At the r2SCAN+rVV10 level, LiBr·2H2O [P21/c] shows an electron effective mass parallel to the layers of 0.44 m₀, an electron density-of-states effective mass of 0.44 m₀, an effective density of states in the conduction band at 300 K of 7.2e+18 cm^-3, a splitting between the lowest and second-lowest conduction bands of 1.83 eV, a hole mass of 3.1 m₀ and an in-plane mh* of 2.2 m₀. According to r2SCAN+rVV10, monoclinic C14H12CdN6O2S2 [#14] has an electron effective mass parallel to the layers of 6.8 m₀, an electron density-of-states effective mass of 6.4 m₀, an effective density of states in the conduction band at 300 K of 4.1e+20 cm^-3, a splitting between the lowest and second-lowest conduction bands of 0.00 eV, a hole mass of 10 m₀ and an in-plane mh* of 6.9 m₀. At the r2SCAN+rVV10 level, C7H4AgNO5 [P21/c] shows an electron effective mass parallel to the layers of 2.1 m₀, an electron density-of-states effective mass of 2.1 m₀, an effective density of states in the conduction band at 300 K of 7.4e+19 cm^-3, a splitting between the lowest and second-lowest conduction bands of 0.00 eV, a hole mass of 4.2 m₀ and an in-plane mh* of 2.9 m₀. At the r2SCAN+rVV10 level, orthorhombic tantalum dioxybromide [#63] shows an electron effective mass parallel to the layers of 0.34 m₀, an electron density-of-states effective mass of 1.3 m₀, an effective density of states in the conduction band at 300 K of 3.8e+19 cm^-3, a splitting between the lowest and second-lowest conduction bands of 0.26 eV, a hole mass of 2.0 m₀ and an in-plane mh* of 1.7 m₀. At the r2SCAN+rVV10 level, monoclinic NbKOBr2Cl2 [#5] shows an electron effective mass parallel to the layers of 1.8 m₀, an electron density-of-states effective mass of 4.2 m₀, an effective density of states in the conduction band at 300 K of 2.2e+20 cm^-3, a splitting between the lowest and second-lowest conduction bands of 0.59 eV, a hole mass of 2.6 m₀ and an in-plane mh* of 2.2 m₀. According to r2SCAN+rVV10, triclinic AgBSe2 [#2] has an electron effective mass parallel to the layers of 0.45 m₀, an electron density-of-states effective mass of 0.90 m₀, an effective density of states in the conduction band at 300 K of 2.1e+19 cm^-3, a splitting between the lowest and second-lowest conduction bands of 1.62 eV, a hole mass of 1.4 m₀ and an in-plane mh* of 1.0 m₀. According to r2SCAN+rVV10, monoclinic GaHSe [#8] has an electron effective mass parallel to the layers of 0.38 m₀, an electron density-of-states effective mass of 2.1 m₀, an effective density of states in the conduction band at 300 K of 7.7e+19 cm^-3, a splitting between the lowest and second-lowest conduction bands of 0.02 eV, a hole mass of 2.0 m₀ and an in-plane mh* of 3.4 m₀. According to r2SCAN+U+rVV10, triclinic vanadium(III) bromide [#2] has an electron effective mass parallel to the layers of 4.8 m₀, an electron density-of-states effective mass of 3.1 m₀, an effective density of states in the conduction band at 300 K of 1.4e+20 cm^-3, an energy offset of the next same-spin conduction band of 0.09 eV, an energy of the opposite-spin conduction band minimum above the CBM of 1.20 eV and a hole mass of 2.6 m₀.